We ran r²SCAN+rVV10 on SeF (P1) and found that its K$_{0}$ is 14 GPa.
We ran DFT-r2SCAN on ZnPd$_{6}$Ni (P4/mmm) and found that its μ_0M_s is 0.22 T.
When Sr$_{3}$SSe$_{2}$ (Immm) is calculated with DFT-r2SCAN, the wavenumber of the lowest-lying optical phonon at the Brillouin zone centre (negative if imaginary) is 91.07 1/cm, the average κ$_{L}$ at 300 K is 7.989 W/(m·K) and the mean κ$_{lat}$ of the monoisotopic crystal at T = 300 K is 8.176 W/(m·K).
When MnMo$_{4}$Si$_{3}$ (I4/mcm) is calculated with DFT-r2SCAN, the E$_{form}$ is -0.41 eV/atom.
When the Cr$_{2}$FeS$_{4}$ (100) surface (C2/m) (terminated by Cr over 2 S) is calculated with DFT-r2SCAN, the shift of the outer Cr atoms toward the vacuum, relative to the slab midplane is -2.47 Å.
When Hf$_{3}$Ge$_{2}$P (Immm) is calculated with DFT-r2SCAN, the color coordinate L* is 74, the CIELAB a* (+ red, − green) is 0.00, the yellowness (b*) is -3 and the chroma in the CIE L*a*b* colour space is 3.
When Pd6CuGa (P4/mmm) is calculated with DFT-r2SCAN, the product of resistivity and electron mean free path along the least favourable axis is 8.47 ×10⁻¹⁶ Ω m².
When Cs2RbMnF6 (I4/m) is calculated with r²SCAN+U, the magnetic moment per atom is 0.40 μB/atom.
We ran DFT-PBEsol on GaNaGeSeS$_{3}$ (P1) and found that its E$_{form}$ is -0.67 eV/atom.
When SrYb(CN2)Cl2 (Cm) is calculated with r²SCAN shifted to the HSE06 gap+SOC, the n at 589 nm along the indicatrix axis 25° from the crystallographic c axis is 1.88, the real part of the refractive index for E ∥ b at 589 nm is 1.91 and the RI at 589 nm (vibration direction 17° from a) is 2.13.
We ran HISS on MnCo3Ga4 (P4/mmm) (remark: doubtful; without LO-TO splitting) and found that its maximum zone-center phonon frequency (no LO-TO splitting) is 210 1/cm.
When UPr$_{2}$S$_{5}$ (Pnma) is calculated with DFT-r2SCAN, the average net Bader charge per Pr atom is 1.97 e, the average net Bader charge per U atom is 2.14 e and the average net Bader charge per S atom is -1.22 e.
We ran r²SCAN with HSE06 band edges on Fe$_{Cu}$ in TiCu$_{2}$Se$_{3}$ (C2/m) (most favourable growth environment for this defect, position 4i, (x, y, z) = (0.04, 0, 0.16)) and found that its ΔE$_{f}$(q = +1) with the Fermi energy at the VBM is -0.01 eV, its ΔE$_{f}$(q = 0) with the Fermi energy at the VBM is 0.22 eV and its ΔE$_{f}$(q = -1) with the Fermi energy at the VBM is 0.99 eV.
When P$_{Al}$ in AlGa$_{3}$P$_{4}$ (P$\bar{4}$3m) (growth conditions giving the lowest defect formation energy) is calculated with r²SCAN with HSE06 band edges, the ΔE$_{f}$(q = +2) with the Fermi energy at the VBM is -0.41 eV, the ΔE$_{f}$(q = +1) with the Fermi energy at the VBM is 0.76 eV, the ΔE$_{f}$(q = 0) with the Fermi energy at the VBM is 2.17 eV, the ΔE$_{f}$(q = -1) with the Fermi energy at the VBM is 4.26 eV and the ΔE$_{f}$(q = -2) with the Fermi energy at the VBM is 6.93 eV.
We ran DFT-r2SCAN on kieserite-type MgSeO$_{4}$·H$_{2}$O and found that its average net Bader charge per Mg atom is 1.78 e, its average net Bader charge per H atom is 0.65 e, its average net Bader charge per Se atom is 3.04 e and its average net Bader charge per O atom is -1.22 e.
When Y3NiAg2In3 (P-62m) is calculated with DFT-r2SCAN, the imaginary part of the interband dielectric function at 0.5 eV is 33, the imaginary part of the interband dielectric function at 0.75 eV is 39, the imaginary part of the interband dielectric function at 1 eV is 27, the imaginary part of the interband dielectric function at 1.25 eV is 23, the imaginary part of the interband dielectric function at 1.5 eV is 27 and the imaginary part of the interband dielectric function at 2 eV is 19.
When the interface between iron and lead is calculated with DFT-r2SCAN, the interfacial energy γ is 1.024 J/m² and the W$_{sep}$ is 1.804 J/m².
When Ti on Al's site in 4H-AlN (P63mc) (site 2a at 0 0 0) is calculated with DFT-HSE06, the E(+/0) - E$_{VBM}$ is 3.64 eV, the donor ionization energy (+/0) is 1.66 eV, the acceptor ionization energy (0/−) is 5.11 eV and the E$_{CBM}$ - E(0/−) is 0.19 eV.
When InLaLi$_{2}$Te$_{4}$ (P2/m) is calculated with AM05, the volume is 28.6 A^3/atom.
We ran DFT-r2SCAN on U$_{2}$Rb$_{2}$O$_{7}$ (P2$_{1}$/c) and found that its C46 is -11.5 GPa.
When UAg$_{2}$CaS$_{4}$ (Cm) is calculated with r²SCAN shifted to the HSE06 gap, the calculated onset energy in excess of the band gap E$_{g}$ is 0.01 eV, the direct absorption onset at α = 10 μm⁻¹ is 1.88 eV, the direct-transition absorption coefficient α(589 nm) is 8.7 per μm and the ideal solar cell efficiency for a 0.5 μm thick absorber with direct absorption only is 29.1 %.
When Cu2HgSiSe4 (Pmn21) is calculated with DFT-r2SCAN, the C44 is 21.1 GPa, the C55 is 22.7 GPa and the C66 is 24.2 GPa.
We ran DFT-r2SCAN on the TiHfO$_{4}$ (001) surface (P$\bar{1}$) (terminated by O over O and Hf) and found that its calculated electronic band gap of the surface is 3.64 eV.
We ran r²SCAN+rVV10 on BiNa$_{4}$Sb$_{3}$Te$_{8}$ (R$\bar{3}$m) and found that its average net Bader charge per Na atom is 0.84 e, its average net Bader charge per Bi atom is 0.88 e, its average net Bader charge per Sb atom is 0.73 e and its average net Bader charge per Te atom is -0.80 e.